Ti6Pd16Be7 intermetallic (Fm-3m, No. 225); DFT-LDA; magnetic moment: 0.00 μB per formula unit
SmPd5Si (samarium palladium silicide) (P4/mmm, No. 123); DFT (PBE) (remark: 4f moments left out); magnetic moment: 0.00 μB/formula unit
Mn2CoGa intermetallic (F-43m, No. 216); PBEsol+SOC; net magnetic moment: 7.24 μB/formula unit
Th2RuPdBi2 intermetallic (P-4m2, No. 115); r²SCAN+rVV10; total spin moment: 0.00 μB/formula unit
CsKCo2Cl8 (cesium potassium cobalt chloride) (P-1, No. 2); r²SCAN+U+rVV10; magnetic moment: 0.00 μB/formula unit
SrMg2P2 (strontium magnesium phosphide) (P-3m1, No. 164); DFT (r2SCAN); magnetic moment: 0.00 μB/formula unit
PbTcO4 (lead technetium oxide) (I4_1/a, No. 88); DFT (r2SCAN); net magnetic moment: 0.00 μB per formula unit
HfTa2O7 (hafnium tantalum oxide) (Cm, No. 8); r²SCAN+rVV10; net magnetisation: 0.00 μB per formula unit
ScTaPt2Sn2 intermetallic (I-42d, No. 122); DFT (r2SCAN); total spin moment per formula unit: 0.00 μB
Pb3TeO6 (C2/m, No. 12); DFT (r2SCAN); total spin moment: 0.00 μB per formula unit
chalcopyrite BeGeN2; DFT (r2SCAN); net magnetic moment: 0.00 μB per formula unit
La2CoCrO6 (lanthanum cobalt chromium oxide) (Fm-3m, No. 225); DFT (r2SCAN); magnetic moment: 0.00 μB/formula unit
Cr2Te4O11 (P2_1, No. 4); DFT (r2SCAN); magnetic moment: 0.00 μB per formula unit
Ti4RhCo3 intermetallic (P4/mmm, No. 123); TASK (remark: another spin order may be lower); total magnetic moment per formula unit: 3.40 μB
La3AuO6 (lanthanum gold oxide) (P2_1/c, No. 14); DFT (r2SCAN); net moment per formula unit: 0.00 μB
Ni5B2 (Cmmm); mBEEF (remark: another spin order may be lower); total spin moment per formula unit: 1.85 μB
Zr2Mo2C3 (zirconium molybdenum carbide) (R-3m, No. 166); DFT (r2SCAN); magnetic moment: 0.00 μB/formula unit
V9Fe3Ga4 intermetallic (Pm, No. 6); DFT (r2SCAN) (remark: the magnetic order is undecided); total magnetic moment: 1.21 μB per formula unit
WMnSe4 (tungsten manganese selenide) (C2/m, No. 12); DFT-LDA (remark: another spin order may be lower); net magnetisation per formula unit: 2.23 μB
RbICl (I4/mmm); DFT (PBE); magnetic moment: 0.00 μB/formula unit
HgSnAs2 (mercury tin arsenide) (I-42d, No. 122); r²SCAN+rVV10; magnetic moment: 0.00 μB per formula unit
Cs2PbSn intermetallic (C2/c, No. 15); r²SCAN+rVV10; magnetic moment: 0.00 μB per formula unit
Li12Ba4La intermetallic (Pmm2, No. 25); DFT (r2SCAN); total magnetic moment: 0.00 μB/formula unit
VHf2S5Te (P3m1, No. 156); rVV10 (remark: another spin order may be lower); net magnetisation per formula unit: 1.14 μB